PdTl$_2$F$_6$ [P$\bar{3}$m1, #164], Pb substitutional on Tl (PbTl), 1 out of 6 by optB88-vdW -> total magnetization of the cell 0.999 Bohr magnetons, maximum local spin moment 0.196 Bohr magnetons
CaSiO$_3$-walstromite, Ta substitutional on Ca (TaCa) (site 2 of 3), 1 out of 6 by DFT (r2SCAN) -> total magnetization of the cell 3 Bohr magnetons
NiCdF$_6$ [R$\bar{3}$, #148], neutral native Ni interstitial (Ni$_{i}$), 32-atom simulation cell by DFT (LDA) -> total magnetization of the cell 4 Bohr magnetons, maximum local spin moment 1.549 Bohr magnetons
Sr$_4$FeSbO$_8$ [Cmmm, #65], As substitutional on O (AsO) (next to 1 Fe), 1 out of 16 by DFT (r2SCAN) (remark: not the ground state) -> total magnetization of the cell 9 Bohr magnetons, maximum local spin moment 3.961 Bohr magnetons
2H-SiC [P6$_3$mc, #186], Se substitutional on C (SeC), 1 out of 36 by DFT (LDA) (remark: doubtful) -> total magnetization of the cell 0.000 Bohr magnetons
LuH2O2Cl [Pnma], N substituting for O (site 2 of 2), 12.5% N by optB88-vdW -> total magnetization of the cell 1.003 Bohr magnetons, maximum local spin moment 0.479 Bohr magnetons
HfTiFeIr [F$\bar{4}$3m, #216], neutral Hf vacancy defect (VHf), 32-atom simulation cell by SCAN+rVV10 (remark: doubtful: a reported test of magnetic order or of stability may not show what is said of it) -> total magnetization of the cell 5.263 Bohr magnetons
In2Ga2Al3Sb7 [P1], neutral In vacancy (site 1 of 2), 28-atom cell by DFT-PBEsol (remark: doubtful) -> total magnetization of the cell 0.221 Bohr magnetons, maximum local spin moment 0.041 Bohr magnetons
FeCl$_3$ [P1, #1], Mn substitutional on Fe (MnFe) (site 1 of 2), 1 out of 8 by vdW-DF-C09 -> total magnetization of the cell 1 Bohr magnetons, maximum local spin moment 3.631 Bohr magnetons
Rb$_2$NaInF$_6$ [Fm$\bar{3}$m, #225], Mn substitutional on Na (MnNa), 1 out of 4 by r²SCAN+rVV10 (remark: doubtful: the moment doesn't fit the electron count, so bands are partly filled on this k-mesh) -> total magnetization of the cell 5.407 Bohr magnetons, maximum local spin moment 4.444 Bohr magnetons
CsAgPbF$_6$ [P312, #149], Ga substitutional on Pb (GaPb), 25% Ga-doped by r²SCAN+rVV10 -> total magnetization of the cell 1 Bohr magnetons, maximum local spin moment 0.290 Bohr magnetons
W2Se3Te [P-6m2], neutral W vacancy (site 3 of 3), 36-atom cell by rVV10 (remark: doubtful) -> total magnetization of the cell 0.343 Bohr magnetons, maximum local spin moment 0.064 Bohr magnetons